{"formula": "tetragonal ordered Cs0.5Na0.5MgSb0.25As0.75", "sg": "I4mm", "xc": "PBEsol", "lowest zone-centre optic mode frequency (negative when imaginary) [cm^-1]": 52.11}
{"formula": "hexagonal LaZnGe", "sg": "P63/mmc", "xc": "r2SCAN", "unscreened Drude plasma energy [eV]": 1.99, "lowest bare plasma energy over all polarisations [eV]": 1.55, "energy of the lowest plasmon mode [eV]": 13.15, "solar-weighted absorptance of an optically thick sample [%]": 50, "light transmittance τ_v of a 10 nm layer [%]": 28, "hyperbolic bandwidth [eV]": 0.00}
{"formula": "rhombohedral MgCd2Sn2Se5", "sg": "R3m", "xc": "HISS", "remark": "doubtful", "calculated direct gap E_g,dir [eV]": 0.859}
{"formula": "hexagonal AgVS2", "sg": "P-6m2", "xc": "r2SCAN", "energy separation to the next valence band of the same spin [eV]": 0.53}
{"formula": "tetragonal NiAu4Zn3", "sg": "P4/mmm", "xc": "r2SCAN", "R at λ = 450 nm [%]": 64, "R at λ = 550 nm [%]": 70, "R at λ = 633 nm [%]": 74, "R at λ = 650 nm [%]": 75}
{"formula": "hexagonal Ca3As2P", "sg": "P-62m", "xc": "r2SCAN with spin–orbit coupling", "remark": "The undoped crystal's own electrons and holes change the coefficient by 10 μV/K or more up to 10¹⁹ per cm³ at 300 K, up to 10²⁰ at 600 K and up to 10²⁰ at 900 K, and the second set's often at heavier doping and lower temperature too. Those values, of which some even have their sign reversed, hang on the gap, and on giving electrons and holes the same relaxation time. r2SCAN usually makes a gap too narrow. HSE06 gives these bands a gap of 0.37 eV", "intrinsic Seebeck coefficient along the a axis at room temperature [μV/K]": 216, "intrinsic Seebeck coefficient along the a axis at 600 K [μV/K]": 211, "intrinsic Seebeck coefficient along the a axis at 900 K [μV/K]": 219, "intrinsic Seebeck coefficient along the c axis at room temperature [μV/K]": -285, "intrinsic Seebeck coefficient along the c axis at 600 K [μV/K]": -247, "intrinsic Seebeck coefficient along the c axis at 900 K [μV/K]": -225}
{"formula": "TaCr3Al2C2", "sg": "P3m1", "xc": "r2SCAN", "mean density of states in a window of roughly ±0.2 eV centred on E_F [states/eV per atom]": 0.658, "Hill shear modulus [GPa]": 140.5, "Young's modulus (Voigt–Reuss–Hill average) [GPa]": 341.6, "single-crystal elastic constant C11 [GPa]": 381.7, "single-crystal elastic constant C12 [GPa]": 96.25, "single-crystal elastic constant C13 [GPa]": 122.5}
{"formula": "trigonal La5YGe4", "sg": "P312", "xc": "r2SCAN", "remark": "the magnetic order is undecided", "max. atomic moment [μ_B]": 0.18, "net magnetization [T]": 0.06, "absolute value of the spin polarization at E_F [%]": 36}
{"formula": "cubic BaAg4Cu3F12", "sg": "Im-3", "xc": "r2SCAN", "convex hull distance ΔE_hull [meV/atom]": 92, "cohesion energy [eV atom⁻¹]": 3.63, "mass per unit volume [g cm⁻³]": 5.50}
{"formula": "trigonal Lu2SnCl2", "sg": "P-3m1", "xc": "r2SCAN+rVV10", "ΔE_f [eV atom⁻¹]": -1.63}
{"formula": "orthorhombic Ba2SrCrN4", "sg": "Pmmn", "xc": "r2SCAN shifted to the HSE06 gap", "index of refraction for a-polarized light (589 nm)": 2.73, "n (E ∥ b, λ = 589 nm)": 2.83, "RI at 589 nm (along c)": 2.68}
{"formula": "monoclinic Ge3As2P", "sg": "C2/m", "xc": "r2SCAN with spin–orbit coupling", "remark": "The undoped crystal's own electrons and holes change the coefficient by 10 μV/K or more up to 10¹⁸ per cm³ at 600 K and up to 10¹⁹ at 900 K, and the second set's often at heavier doping and lower temperature too. Those values hang on the gap, and on giving electrons and holes the same relaxation time. r2SCAN usually makes a gap too narrow. HSE06 gives these bands a gap of 0.98 eV", "intrinsic carrier concentration at 600 K [cm⁻³]": 9.7e+16, "intrinsic carrier concentration at 900 K [cm⁻³]": 1.8e+18}
{"formula": "amorphous arsenic-antimony-tellurium (16 at.% As, 23 at.% Sb and 61 at.% Te)", "xc": "r2SCAN+D3", "remark": "a learned potential made the glass", "formation energy per atom [eV atom⁻¹]": 0.043}
{"formula": "CaYMn2O6", "sg": "Pmn21", "xc": "r2SCAN+U", "modulus of elasticity in shear [GPa]": 78.2, "modulus of elasticity in tension [GPa]": 206, "Poisson's ratio σ": 0.32, "mass per unit volume [g cm⁻³]": 5.15, "incompressibility K [GPa]": 187, "universal elastic anisotropy index": 0.40}
{"formula": "Ir3In", "sg": "I4/mmm", "xc": "r2SCAN", "electron-phonon resistivity at 300 K [uOhm cm]": 34.0}
{"formula": "Rh2In2Sn", "sg": "P-3m1", "case": "(10-10) surface, 11.5 Å film", "xc": "r2SCAN+SOC", "calculated band gap [eV]": 0.00}
{"formula": "monoclinic Nb9AlB17", "sg": "Cm", "case": "middle dopant–dopant configuration", "xc": "PBEsol", "mean density of states in a window of roughly ±0.4 eV centred on E_F [states/eV per atom]": 0.343, "energy change ΔE on forming the pair from isolated defects [eV]": -0.456}
{"formula": "tetragonal Sr2NiPdN", "sg": "P4/mmm", "xc": "r2SCAN", "calculated band gap [eV]": 0.00}
{"formula": "zinc-blende gallium antimonide", "sg": "F-43m", "case": "P = 3 GPa", "xc": "r2SCAN", "atomic volume [Å^3/atom]": 27.4}
{"formula": "tetragonal Hf2Pt2InSb", "sg": "I-42d", "xc": "r2SCAN", "E_g (r2SCAN, no SOC) [eV]": 1.01}
{"formula": "amorphous Sb27In9Se54S10", "xc": "r2SCAN+rVV10", "mass density ρ_m [g cm⁻³]": 5.048, "avg. bond length [angstrom]": 2.630, "formation energy per atom [eV atom⁻¹]": -0.252}
{"formula": "Li2Cd3GeTe3Se2S", "sg": "P1", "xc": "r2SCAN+rVV10", "calculated band gap [eV]": 1.21}
{"formula": "PdPtCuAl", "sg": "F-43m", "xc": "r2SCAN", "average Bader volume of Pd [Å³]": 17.3, "average Bader volume of Pt [Å³]": 21.5, "average Bader volume of Cu [Å³]": 10.4, "average Bader volume of Al [Å³]": 5.4}
{"formula": "Ba5Y8Mn4O21", "sg": "I4/m", "case": "Y 3d core level, reference: yttrium, in space group 194", "xc": "r2SCAN", "core-level binding energy referenced to the VBM [eV]": 156.90, "XPS binding energy shift [eV]": 1.10, "core-level shift in the initial-state approximation [eV]": -1.01, "final-state contribution to the CLS [eV]": 2.11}
{"formula": "Na2WO4", "sg": "Fd-3m", "xc": "DD-RSH-CAM with spin-orbit coupling", "calculated band gap [eV]": 9.05}
{"formula": "orthorhombic AcBrF2", "sg": "Cmcm", "xc": "r2SCAN", "DOS effective mass m_d* of the conduction band [mₑ]": 0.40, "N_C (300 K) [cm⁻³]": 6.5e+18, "energy offset of the second conduction band from the first [eV]": 0.57, "hole mass [mₑ]": 2.3, "density-of-states mass m_d* for holes [mₑ]": 7.4, "valence-band effective DOS at room temperature [cm⁻³]": 5.1e+20}
{"formula": "VTcSe4", "sg": "Cm", "xc": "r2SCAN+rVV10", "Fermi-level density of states [per eV per atom]": 0.35}
{"formula": "tetragonal MgAu2Ga", "sg": "P4/mmm", "xc": "PET-OMat-S (machine-learned potential)", "bulk elastic modulus [GPa]": 84}
{"formula": "W2Al", "sg": "P-3m1", "xc": "r2SCAN", "calculated band gap [eV]": 0.00}
{"formula": "orthorhombic EuHfS3", "sg": "Pnma", "xc": "r2SCAN shifted to the HSE06 gap", "calculated absorption onset relative to the band gap [eV]": 0.11, "direct absorption onset at α = 10 μm⁻¹ [eV]": 1.43, "α at 589 nm (direct transitions only) [per μm]": 24, "ideal solar conversion efficiency of a 0.5 micron thick PV cell without phonon-assisted absorption [%]": 30.6}
{"formula": "cubic HfFe4Ir", "sg": "F-43m", "xc": "r2SCAN", "Hf 5d partial density of states at the Fermi level per eV per Hf atom": 0.64, "Fe 3d partial density of states at the Fermi level per eV per Fe atom": 0.56, "Ir 5d partial density of states at the Fermi level per eV per Ir atom": 0.70}
{"formula": "orthorhombic Ba(ClO4)2 (barium perchlorate)", "sg": "Fddd", "xc": "r2SCAN+rVV10, averaged at 300 K", "direction-averaged hole mass [mₑ]": 8.00}